Calculations on HgSrO2 [P63/mmc, No. 194] with rVV10 yield a volume of the conventional unit cell (8 atoms) of 166.1 Å³.